Computed values

Compound & Space group & System & Method & Remark & Result \\
\hline
Cu2ZnSiTe2S2 & C2 & at 600 K & DFT-r2SCAN & - & frequency below which heat is carried in 100 nm grains (50%) 42 cm-1; frequency below which heat is carried in 100 nm grains (90%) 69 cm-1 \\
CrMo$_{2}$S$_{4}$Se$_{2}$ & R3m & - & r²SCAN+rVV10 & - & rms displacement at 298 K (S, c) 0.083 Å; rms displacement at 298 K (S, perpendicular to c) 0.074 Å \\
BaBr$_{8}$In$_{2}$Th & Pmmm & - & r²SCAN+rVV10 & - & electrons per atom (filled shells, Th 5f) 0.6; band centre from the valence band top (filled shells, Th 5f) -2.42 eV; electrons per atom (filled shells, Br 4p) 5.4; band centre from the valence band top (filled shells, Br 4p) -2.74 eV \\
Np$_{2}$PuS$_{6}$Tl$_{2}$ & C2/m & - & r²SCAN+rVV10 & - & energy of formation -1.58 eV per atom \\
BBrN$_{2}$Sr$_{2}$ & R-3m & - & DFT-r2SCAN & - & electronic permittivity 3.37; ionic permittivity 3.98; refractive index 1.83; birefringence 0.080; reflectance below the gap 0.087; electronic polarisability 13.7 Å³ per formula unit \\
Nb$_{5}$P$_{3}$ & I4/mcm & spin-orbit: if heavy & r²SCAN with the coupling to phonons & - & Sommerfeld coefficient γ in r2SCAN, with any correction for spin-orbit coupling 24.82 mJ/(mol K²) \\
Cu2Co2PtNi & P4/mmm & -1% biaxial strain in the (001) plane & EAM (force field) & - & lowest optical phonon at the zone centre (negative if imaginary) 75.21 cm⁻¹ \\
SeS2 & P1 & - & r²SCAN+rVV10 & - & bulk over shear modulus 1.67; longitudinal sound speed 2.54 km/s; transverse sound speed 1.47 km/s; mean sound speed 1.63 km/s; Debye temperature 161 K; minimum lattice thermal conductivity 0.34 W/(m K) \\
Cl$_{4}$Na$_{2}$Sn & Cmmm & - & DFT-PBEsol & - & hole mass (harmonic mean over directions) 1.826 m_e; shear modulus (Hill average) 8.69 GPa; Young's modulus (Hill average) 21.92 GPa; Poisson's ratio (Hill average) 0.262; longitudinal speed of sound in a polycrystal 3.125 km/s \\
AgCr$_{4}$GaSe$_{8}$ & F-43m & - & r²SCAN + SOC & - & orbital moments (spins along a, Ag) 0.004 μB; orbital moments (spins along a, Cr) -0.005 μB \\
Br$_{7}$STa$_{3}$ & Cm & under uniaxial strain of +3% in the [010] direction, other dimensions fixed & OFR2 & - & calculated band gap 0.88 eV \\
Au$_{3}$NbPd$_{4}$ & I4/mmm & - & DFT-r2SCAN & - & field gradient Vzz (Nb) -0.66 ×10²¹ V/m²; field gradient's asymmetry (Nb) 0.00; quadrupole coupling size (Nb) 5.07 MHz; highest NQR line (Nb) 0.845 MHz; field gradient Vzz (Pd) -6.23 ×10²¹ V/m²; field gradient's asymmetry (Pd) 0.42 \\
BrCa$_{2}$H$_{3}$ & P-3m1 & - & RPA@r²SCAN & - & energy of formation -1.08 eV per atom \\
Ta4Ga2CN & P-3m1 & - & DFT-r2SCAN & - & colour CIELAB (L*) 77; colour CIELAB (a*) 0.00; colour CIELAB (b*) 2; colour CIELAB (C*) 2 \\
a-Al-Zr-Hf-O (cation ratio Al:Zr:Hf = 56:26:18) & - & - & r²SCAN+rVV10 & a learned potential made the glass & Cahill-Pohl minimum thermal conductivity at 300 K 1.2 W/(m K); Cahill-Pohl minimum thermal conductivity at high temperature 1.4 W/(m K); longitudinal speed of sound 6.13 km/s; transverse speed of sound 3.25 km/s \\
Ge$_{5}$Pb$_{3}$ & Pmm2 & - & OFR2 & - & volume 28.9 Å³ per atom \\
As$_{2}$Rb$_{2}$S$_{6}$Sn & P-3 & - & r²SCAN+rVV10 & - & electrons per atom (filled shells, Rb 4p) 6.0; band centre from the valence band top (filled shells, Rb 4p) -10.19 eV; electrons per atom (filled shells, Sn 5s) 1.2; band centre from the valence band top (filled shells, Sn 5s) -7.91 eV; electrons per atom (filled shells, Sn 5p) 2.0; electrons per atom (filled shells, As 4s) 1.7 \\
Nb$_{4}$Ni$_{4}$P$_{4}$V & I4/m & - & DFT-r2SCAN & - & volume 13.0 Å³ per atom \\
InKS$_{4}$Si & Cmcm & - & r²SCAN+rVV10 & - & mean Bader charge (K) 0.83 e; mean Bader charge (In) 1.38 e; mean Bader charge (Si) 2.71 e; mean Bader charge (S) -1.23 e \\
Ni3TiO5 & R-3m & - & r²SCAN+U & - & energy of formation -1.91 eV per atom \\
calcium nitride fluoride & Fd-3m & - & r²SCAN shifted to the HSE06 gap & - & onset of direct absorption at 10 per μm 3.59 eV; direct absorption at 589 nm 0.00 per μm; efficiency of an ideal solar cell 0.5 μm thick by direct absorption 4.1 % \\
InLaSr$_{2}$ & P4mm & - & DFT-r2SCAN & - & energy of formation -0.27 eV per atom \\
CrF$_{6}$Rb$_{2}$Tl & Fm-3m & - & r²SCAN+U & - & nearest neighbours (Cr–F) 1.91 Å; nearest neighbours (Tl–F) 2.60 Å; nearest neighbours (Rb–F) 3.21 Å \\
Ir$_{4}$LaSe$_{8}$ & R-3m & - & DFT-r2SCAN & - & interband ε2 (3 eV) 11; interband ε2 (5 eV) 7.8 \\